Computed values

| formula | space group | method | result |
|---|---|---|---|
| BaCaBiI | R-3m | r2SCAN+rVV10 | electron mass (in the ab plane) 0.55 m_e; electron mass (along c) 0.63 m_e |
| C24H16Cu4N30 | No. 2 | r2SCAN+rVV10 | electron mass (at 8° from [10−1]) 14 m_e |
| K3IrF6 | No. 14 | r2SCAN | electron mass (along b) 4.9 m_e; electron mass (along a) 6.0 m_e; electron mass (normal to the ab plane) 16 m_e |
| AcSeS | No. 14 | r2SCAN+rVV10 | electron mass (along b) 0.34 m_e; electron mass (at 2° from c) 0.35 m_e; electron mass (at 2° from the normal to the bc plane) 0.51 m_e |
| Cs3CeY2Se6 | No. 12 | r2SCAN+rVV10 | electron mass (along b) 0.57 m_e; electron mass (at 3° from a) 0.58 m_e; electron mass (at 3° from the normal to the ab plane) 0.65 m_e |
| C6H5K2NaO7 | No. 2 | r2SCAN+rVV10 | electron mass (at 5° from b) 1.3 m_e; electron mass (at 20° from [101]) 2.6 m_e; electron mass (at 23° from [10−1]) 5.4 m_e |
| LaPrNd2O4Se3 | No. 38 | r2SCAN | electron mass (along a) 0.098 m_e; electron mass (along b) 1.7 m_e; electron mass (along c) 3.1 m_e |
| ScTaV2O6 | R3 | r2SCAN+U | electron mass (in the ab plane) 2.2 m_e; electron mass (along c) 4.6 m_e |
| Cs2Te2 | No. 55 | r2SCAN+rVV10 | electron mass (along a) 0.96 m_e; electron mass (along b) 1.5 m_e; electron mass (along c) 1.9 m_e |
| Ca2Mg2CuP3 | P63/mmc | r2SCAN | electron mass (in the ab plane) 0.32 m_e; electron mass (along c) 0.86 m_e |
| Rb2LiCuCl4 | No. 70 | r2SCAN+rVV10 | electron mass (along a) 0.42 m_e; electron mass (along b) 0.42 m_e; electron mass (along c) 0.43 m_e |
| Sr5Sb2OS | No. 123 | r2SCAN+rVV10 | electron mass (in the ab plane) 0.21 m_e; electron mass (along c) 0.98 m_e |